{"formula": "Ta2Te3", "sg": "C2/m", "xc": "r2SCAN+D3(BJ)", "cell volume V [Å³]": 525.9, "number of atoms in the cell": 20}
{"formula": "K2MoCl6 (potassium hexachloromolybdate(IV))", "sg": "I4/mmm", "xc": "r2SCAN+U", "volume of the conventional unit cell [Å³]": 487.3, "number of formula units Z": 2}
{"formula": "PtNiGeSi", "sg": "Pmn2_1", "xc": "CHGNet 0.3.0 (machine-learned potential)", "volume of the conventional unit cell [Å³]": 116.7, "number of formula units Z": 2}
{"formula": "Pd5Sn2", "sg": "P4/mmm", "xc": "r2SCAN meta-GGA", "unit cell volume (7 atoms) [Å³]": 121.1}